Task: estimate the r2SCAN meta-GGA result for Au₂Mg₅Sr (space group #71).
Answer: 11 component of the elastic stiffness tensor in Voigt notation 59.4 GPa, 12 component of the elastic stiffness tensor in Voigt notation 34.9 GPa, 13 component of the elastic stiffness tensor in Voigt notation 37.9 GPa, 22 component of the elastic stiffness tensor in Voigt notation 89.9 GPa, 23 component of the elastic stiffness tensor in Voigt notation 29.8 GPa and 33 component of the elastic stiffness tensor in Voigt notation 71.5 GPa

Task: estimate the r2SCAN meta-GGA result for K2Ca3Si3O10 (space group P-1).
Answer: 11 component of the elastic stiffness tensor in Voigt notation 164 GPa, 12 component of the elastic stiffness tensor in Voigt notation 45.0 GPa, 13 component of the elastic stiffness tensor in Voigt notation 41.2 GPa, 22 component of the elastic stiffness tensor in Voigt notation 146 GPa, 23 component of the elastic stiffness tensor in Voigt notation 29.3 GPa and 33 component of the elastic stiffness tensor in Voigt notation 104 GPa

Q: What does r2SCAN meta-GGA give for half-Heusler NiErSb?
A: The 11 component of the elastic stiffness tensor in Voigt notation is 214 GPa, the 12 component of the elastic stiffness tensor in Voigt notation is 48.6 GPa and the 44 component of the elastic stiffness tensor in Voigt notation is 57.4 GPa.

Task: estimate the r2SCAN+rVV10 result for Ba₆As₃O (space group #36).
Answer: 44 component of the elastic stiffness tensor in Voigt notation 7.7 GPa, 55 component of the elastic stiffness tensor in Voigt notation 9.0 GPa and 66 component of the elastic stiffness tensor in Voigt notation 5.1 GPa

Q: What does r2SCAN+rVV10 give for C26H22CuN4O10 (space group P-1)?
A: The 11 component of the elastic stiffness tensor in Voigt notation is 27.7 GPa, the 12 component of the elastic stiffness tensor in Voigt notation is 8.2 GPa, the 13 component of the elastic stiffness tensor in Voigt notation is 15.9 GPa, the 22 component of the elastic stiffness tensor in Voigt notation is 17.5 GPa, the 23 component of the elastic stiffness tensor in Voigt notation is 8.8 GPa and the 33 component of the elastic stiffness tensor in Voigt notation is 26.4 GPa.

Task: estimate the r2SCAN meta-GGA result for Sn₂RuSr (space group #11).
Answer: 44 component of the elastic stiffness tensor in Voigt notation 29.5 GPa, 55 component of the elastic stiffness tensor in Voigt notation 24.9 GPa, 66 component of the elastic stiffness tensor in Voigt notation 23.9 GPa, 15 component of the elastic stiffness tensor in Voigt notation 0.0 GPa, 25 component of the elastic stiffness tensor in Voigt notation -1.5 GPa and 35 component of the elastic stiffness tensor in Voigt notation 13.9 GPa

Q: What does r2SCAN+rVV10 give for C4H6O3 (space group P21/c)?
A: The 11 component of the elastic stiffness tensor in Voigt notation is 24.9 GPa, the 12 component of the elastic stiffness tensor in Voigt notation is 10.6 GPa, the 13 component of the elastic stiffness tensor in Voigt notation is 8.3 GPa, the 22 component of the elastic stiffness tensor in Voigt notation is 29.8 GPa, the 23 component of the elastic stiffness tensor in Voigt notation is 4.5 GPa and the 33 component of the elastic stiffness tensor in Voigt notation is 34.1 GPa.

Q: What does r2SCAN meta-GGA give for Ag₃Mg₉Ca (space group #12)?
A: The 46 component of the elastic stiffness tensor in Voigt notation is -0.8 GPa.

Task: estimate the r2SCAN+rVV10 result for Ba₂SiSe₂S₂ (space group #11).
Answer: 44 component of the elastic stiffness tensor in Voigt notation 21.3 GPa, 55 component of the elastic stiffness tensor in Voigt notation 23.5 GPa, 66 component of the elastic stiffness tensor in Voigt notation 15.3 GPa, 15 component of the elastic stiffness tensor in Voigt notation -15.3 GPa, 25 component of the elastic stiffness tensor in Voigt notation 0.4 GPa and 35 component of the elastic stiffness tensor in Voigt notation 1.9 GPa

Task: estimate the r2SCAN meta-GGA result for ZrCuAl (space group Imma).
Answer: 11 component of the elastic stiffness tensor in Voigt notation 243 GPa, 12 component of the elastic stiffness tensor in Voigt notation 63.7 GPa, 13 component of the elastic stiffness tensor in Voigt notation 79.7 GPa, 22 component of the elastic stiffness tensor in Voigt notation 241 GPa, 23 component of the elastic stiffness tensor in Voigt notation 69.9 GPa and 33 component of the elastic stiffness tensor in Voigt notation 234 GPa

Q: What does r2SCAN meta-GGA give for ZnCuAs (space group #186)?
A: The 11 component of the elastic stiffness tensor in Voigt notation is 165 GPa, the 12 component of the elastic stiffness tensor in Voigt notation is 84.7 GPa, the 13 component of the elastic stiffness tensor in Voigt notation is 40.5 GPa, the 33 component of the elastic stiffness tensor in Voigt notation is 106 GPa and the 44 component of the elastic stiffness tensor in Voigt notation is 20.0 GPa.

Q: What does r2SCAN meta-GGA give for Sc₆SbSe₃ (space group #11)?
A: The 11 component of the elastic stiffness tensor in Voigt notation is 90.4 GPa, the 12 component of the elastic stiffness tensor in Voigt notation is 45.1 GPa, the 13 component of the elastic stiffness tensor in Voigt notation is 53.6 GPa, the 22 component of the elastic stiffness tensor in Voigt notation is 130 GPa, the 23 component of the elastic stiffness tensor in Voigt notation is 50.0 GPa and the 33 component of the elastic stiffness tensor in Voigt notation is 130 GPa.